{"compound": "Au-In compound Au3In2", "space_group": "Fddd", "method": "r²SCAN", "unit cell volume (Z = 8) [Å³]": 853.1}
{"compound": "Mg-Zn-Ga compound Mg8ZnGa2", "space_group": "Immm", "method": "r²SCAN", "unit cell volume [Å³]": 442.9, "number of atoms in the cell": 22}
{"compound": "Ta3Ge5As", "space_group": "C2", "method": "r2SCAN+SOC", "volume of the unit cell [Å³]": 290.2, "number of formula units Z": 2, "volume per atom [Å³]": 16.12}
{"compound": "Pu2IBr3", "space_group": "C2/m", "method": "r2SCAN+rVV10", "volume of the unit cell [Å³]": 793.0, "number of formula units Z": 4}